Simulation summary

formula; symmetry; theory; result
MgW2Si2 (magnesium tungsten silicide); P4/mbm, #127; HISS+SOC; unit cell volume (Z = 2) 142.1 Å³
Na3Cu3P2; R-3m; r²SCAN; "unit cell volume (hexagonal axes) 438.7 Å³; number of formula units Z 3"
vacancy-ordered double perovskite rubidium hexachlorotitanate(IV); -; PET-OMat-S (machine-learned potential); unit cell volume (36 atoms) 1075 Å³
LaPdGa2Si (lanthanum palladium gallium silicide); Imm2, #44; r²SCAN; "unit cell volume 189.9 Å³; number of atoms in the cell 10"
BaHf2As2 (barium hafnium arsenide); I4/mmm, #139; OFR2; "unit cell volume (Z = 2) 250.9 Å³; volume per atom 25.09 Å³"
CdZn11Ti24O60 (cadmium zinc titanium oxide); Imm2, #44; r²SCAN; "unit cell volume (192 atoms) 2561 Å³; volume per atom 13.34 Å³"
KNbS2 (potassium niobium sulfide); P63/mmc, #194; PET-OMAD-S (machine-learned potential); "unit cell volume 156.2 Å³; number of formula units Z 2"
ScRuCu4 intermetallic; F-43m, #216; r²SCAN; unit cell volume (24 atoms) 315.8 Å³
IrWO4 (iridium tungsten oxide); I41md, #109; r²SCAN; "unit cell volume (Z = 4) 268.5 Å³; volume per atom 11.19 Å³"
SrCaSnZrO6; F-43m, #216; r²SCAN; "unit cell volume 546.3 Å³; number of formula units Z 4; volume per atom 13.66 Å³"
BaCa3La2Nb2O12; Pm, #6; PBEsol; "unit cell volume 289.6 Å³; number of atoms in the cell 20; volume per atom 14.48 Å³"
LaRuIrAs2 (lanthanum ruthenium iridium arsenide); I-4m2, #119; PBEsol; "unit cell volume 188.5 Å³; number of atoms in the cell 10"
Cs4Cd6S9 (cesium cadmium sulfide); P1, #1; r2SCANh; "unit cell volume (Z = 1) 568.3 Å³; volume per atom 29.91 Å³"
Ta4Nb5W intermetallic; Amm2, #38; PBEsol; unit cell volume (Z = 2) 346.9 Å³
K2Li4UO6 (potassium lithium uranium oxide); P-3m1, #164; HSE06; unit cell volume (13 atoms) 177.1 Å³
SrPtSc2S6 (strontium platinum scandium sulfide); P-1, #2; r2SCAN+rVV10; unit cell volume (Z = 2) 481.0 Å³
Pb8Cd2Te3SSe6; Pm, #6; PET-OMat-S (machine-learned potential); "unit cell volume 604.4 Å³; number of atoms in the cell 20"
BaSrAl4Te4Se4; C222; PBEsol; "unit cell volume 853.4 Å³; number of formula units Z 2; volume per atom 30.48 Å³"
SnGeSb2; R3m, #160; LDA; "unit cell volume (hexagonal axes) 376.1 Å³; number of formula units Z 3"
Cd4MgSe2Te3; Imm2, #44; PBEsol; "unit cell volume 629.4 Å³; number of atoms in the cell 20; volume per atom 31.47 Å³"
LaMgSn intermetallic; Pnma, #62; r²SCAN; unit cell volume (12 atoms) 340.7 Å³
HgCd3S2Se2; P3m1, #156; r²SCAN; "unit cell volume 218.7 Å³; number of formula units Z 1"
Mg2Al2S5; P-3m1; r2SCAN+rVV10; "unit cell volume 178.7 Å³; number of formula units Z 1; volume per atom 19.85 Å³"
LiBaLaTeO6; F-43m, #216; PBE; "unit cell volume 524.8 Å³; number of atoms in the cell 40"
sodium metaniobate; R-3, #148; r2SCANh; "unit cell volume (hexagonal axes) 1166 Å³; number of atoms in the cell 90"
NbSn2S6 (niobium tin sulfide); R-3, #148; r2SCAN+rVV10; "unit cell volume (hexagonal axes, 27 atoms) 610.3 Å³; volume per atom 22.60 Å³"
thallous telluride; P-3m1, #164; PBEsol; unit cell volume (Z = 1) 101.0 Å³
AuCu2In; P4/mmm; LDA; unit cell volume (Z = 1) 58.05 Å³
C14H14S2; P21, #4; r2SCAN+rVV10; "unit cell volume 604.2 Å³; number of formula units Z 2"
Dy4HgSe2 (dysprosium mercury selenide); R-3m, #166; r2SCAN+rVV10; "unit cell volume (hexagonal axes, Z = 3) 548.3 Å³; volume per atom 26.11 Å³"
L12 hafnium trialuminide; Pm-3m, #221; r²SCAN; "unit cell volume (Z = 1) 67.00 Å³; volume per atom 16.75 Å³"
Na2TeO4; Fddd; PBE; "unit cell volume 908.4 Å³; number of formula units Z 8; volume per atom 16.22 Å³"